DFT results

r²SCAN+rVV10 run on cubic AlTl₂NaF₆ (Fm-3m) finished: mean refractive index change per unit pressure = 8.61 10⁻³ per GPa, highest photoelastic stress coefficient = 5 per TPa, highest AO figure of merit for longitudinal acoustic waves = 5.32 10⁻¹⁵ s³/kg, largest Brillouin scattering figure of merit n⁷p²/ρv = 51.3 10⁻⁹ m² s/kg
DFT-PBEsol run on trigonal LuYLa₂O₆ (P3m1), (11-20) face, 5.6 Å thick film finished: mean nearest-neighbour distance = 2.179 Å, slab thickness d between the centres of the outermost atoms = 4.517 Å, smallest interatomic separation = 1.993 Å
DFT-r2SCAN run on Nb2C (P-3m1) finished: formation enthalpy = -0.58 eV per atom [experiment: Nb2C (Mo2C type, hexagonal, P63/mmc): formation enthalpy -190 kJ/mol (298 K)]
r²SCAN+rVV10 run on Ge2SiH (P1) finished: electron effective mass for density of states calculations = 0.37 mₑ, m*e along the heaviest axis = 27.98 mₑ, splitting between the lowest and next conduction bands at the conduction band minimum = 0.10 eV, hole density-of-states effective mass = 0.81 mₑ, hole effective mass in the heaviest direction = 33.2 mₑ, separation ΔE between the top valence band and the next lower band at the hole band edge = 0.01 eV
PET-OMAD-S (machine-learned potential) run on orthorhombic Rb₆TeSe₂ (Immm) finished: S-wave velocity of the polycrystalline material = 1.351 km s⁻¹, Debye temperature (elastic) = 127.0 K
DFT-HSE06 run on Al2NP (P3m1), +1.2% biaxial strain in the (0001) plane finished: theoretical band-gap energy = 0.31 eV
DFT-r2SCAN run on rhombohedral ZnAg₂Ba (R-3m) finished: volume = 26.4 Å³ per atom
PET-OMat-S (machine-learned potential) run on tetragonal ZrO₂ (P4₂/nmc), [110] axis strained uniaxially by +1% finished: E_strain = 1.352 meV/atom, uniaxial stress (tension positive) = 3.782 GPa
DFT-PBEsol run on rutile SnO₂ (P4₂/mnm), -4.5% (001) biaxial strain (remark: without LO-TO splitting) finished: highest phonon wavenumber at q = 0 (without LO–TO splitting) = 809 cm⁻¹ [experiment: unstrained SnO2 (rutile, P42/mnm): highest zone-centre phonon 782 cm⁻¹ (single crystal, B2g, Raman active)]
r²SCAN+rVV10 run on monoclinic CaIBr (C2/m) finished: formation enthalpy = -2.05 eV per atom
DFT-r2SCAN run on orthorhombic GaRbH₂ (Cmcm) finished: magnetization M = 0.00 μB/atom
DFT-PBEsol run on tetragonal LiHf₂ (I4/mmm) finished: volume = 20.4 Å³ per atom
vdW-DF-C09 run on Ti₂CAl MAX phase (P6₃/mmc) finished: near-Fermi-level density of states (DOS, window half-width ≈ 0.2 eV) = 0.331 states/eV per atom
DFT-r2SCAN run on tetragonal Cu₂AgLiSe₂ (P4mm) finished: density ρ = 6.55 g/cc, atomisation energy per atom = 3.30 eV per atom, total DOS at the Fermi energy = 0.012 per eV per atom
DFT (LDA) run on trigonal Zn₂HgS₃ (P3m1) finished: electron effective mass m* = 0.10 mₑ
DFT-HSE06 run on hexagonal Tl₃AsO₄ (P6₃) finished: theoretical band-gap energy = 3.38 eV